Calculated properties

GaAl2BSb4 (space group Pmm2) | BEEF-vdW | lowest optical phonon at the zone centre (negative if imaginary) 40.51 cm⁻¹
marrite (AgPbAsS₃) | r²SCAN | quadrupole coupling size (As) 139 MHz | highest NQR line (As) 69.6 MHz
MgYPdAu(110) surface (space group F-43m), 7.2 Å film | r²SCAN | mean distance to the nearest neighbour 2.842 Å | distance between the film's outermost nuclei 4.914 Å | shortest distance between two atoms 2.751 Å
Na4CaP6O18 (space group C2/c) | r²SCAN | electron density of states mass 0.52 m_e | effective density of conduction states at 300 K 9.5e+18 per cm³ | distance to the next conduction band 0.65 eV | hole mass 17 m_e | hole density of states mass 11 m_e | effective density of valence states at 300 K 8.8e+20 per cm³
Nb12WO33 (space group C2) | r²SCAN (remark: signs depend on the cell's orientation) | piezoelectric strain coefficient (d34) -0.2 pC/N | piezoelectric strain coefficient (d36) -1.0 pC/N
CaCu (space group Cmcm) | r²SCAN | lowest optical phonon at the zone centre (negative if imaginary) 120.3 cm⁻¹ | electron-phonon coupling constant λ 0.206 | electrons' mean free path at 300 K 15.57 nm
stibnite (Sb₂S₃) | diffusion Monte Carlo on cohesion (with LDA's fixed nodes) | cohesive energy by diffusion Monte Carlo 3.112 eV per atom [lab value: cohesive energy = 3.12 eV per atom (heats of formation)]
Mn₃Cr₂Ge₃O₁₂ garnet | r2SCAN+U | bulk modulus 151 GPa